Computed values

According to r2SCAN+rVV10, Ti$_2$PTe$_2$ [R-3m, rhombohedral] has a density of 5.73 g/cc, an energy above the convex hull of competing phases of -11 meV per atom, a cohesive energy per atom of 4.72 eV per atom and a Fermi-level density of states of 0.40 per eV per atom. At the DFT (r2SCAN) level, lithium titanosilicate [P1, triclinic] shows a density of 3.13 g/cc and a cohesive energy per atom of 5.86 eV per atom. At the DFT (r2SCAN) level, LaAcTi2O6 [Imm2] shows a density of 7.32 g/cc, an energy above the convex hull of competing phases of 10 meV per atom, a cohesive energy per atom of 6.89 eV per atom and a Fermi-level density of states of 0.34 per eV per atom. At the DFT (r2SCAN) level, PbNbSe$_2$ [P6$_3$/mmc, hexagonal] shows a density of 7.70 g/cc, an energy above the convex hull of competing phases of -13 meV per atom, a cohesive energy per atom of 4.41 eV per atom and a Fermi-level density of states of 0.45 per eV per atom. At the DFT-PBEsol level, cubic boron monoarsenide [F-43m, cubic] ([001] axis strained uniaxially by +0.8%) shows a density of 5.226 g/cc, a mean nearest-neighbour distance of 2.068 angstrom, a shortest As–neighbor distance in the first coordination shell of 2.068 angstrom, a maximum distance from As to its first-shell neighbors of 2.068 angstrom and an average transverse strain of -0.160 %. In experiments on unstrained BAs (zincblende, F-43m), the density is 5.22 g/cm³ (300 K). According to DFT-PBE, Sr$_2$Pt [Pnnm, orthorhombic] has a density of 5.38 g/cc, an energy above the convex hull of competing phases of 16 meV per atom, a cohesive energy per atom of 3.57 eV per atom and a Fermi-level density of states of 0.25 per eV per atom. At the DFT (r2SCAN) level, Ba$_3$CrN$_3$ [P6$_3$/m, hexagonal] shows a density of 5.12 g/cc, an energy above the convex hull of competing phases of -44 meV per atom and a cohesive energy per atom of 4.36 eV per atom. At the DFT (r2SCAN) level, ScGa$_5$(BO$_3$)$_6$ [P-3, trigonal] shows a density of 4.69 g/cc, an energy above the convex hull of competing phases of 2 meV per atom and a cohesive energy per atom of 6.05 eV per atom. At the DFT (r2SCAN) level, SnAs2 [Pa-3] shows a density of 6.15 g/cc, an energy above the convex hull of competing phases of 30 meV per atom, a cohesive energy per atom of 3.02 eV per atom and a Fermi-level density of states of 0.31 per eV per atom. At the DFT (r2SCAN) level, RbGeH3 [R3m] shows a density of 2.93 g/cc, an energy above the convex hull of competing phases of 36 meV per atom and a cohesive energy per atom of 2.48 eV per atom. At the DFT-PBE level, NaCoCrF6 [Pc] shows a density of 3.56 g/cc and a cohesive energy per atom of 4.28 eV per atom. At the DFT (r2SCAN) level, Li4CaAs2 [R-3m] shows a density of 2.88 g/cc, an energy above the convex hull of competing phases of 6 meV per atom and a cohesive energy per atom of 3.01 eV per atom.